Computed values

Calculations on Co1 O6 Sr2 W1 (No. 2) with r2SCAN+U yield a mean field temperature of 34 K, a Curie Weiss temperature of -35 K, a magnon bandwidth of 5.9 meV, a fastest magnon speed of 6.9 km/s and a slowest magnon speed of 0.47 km/s. With r2SCAN meta-GGA, we obtain for V<sub>2</sub>SeS<sub>3</sub> (C2/m) a mean field temperature of 610 K, a Curie Weiss temperature of 598 K and a magnon bandwidth of 467 meV.